r²SCANh run on HgPt3O6 in Cmmm finished: average volume per atom = 11.8 A^3/atom
DFT (r2SCAN) run on LaY2Fe9 in R-3m finished: relative change in magnetic moment per unit volumetric strain, (dM/M)/(dV/V) = 0.82, bulk modulus −V(∂P/∂V) = 91.3 GPa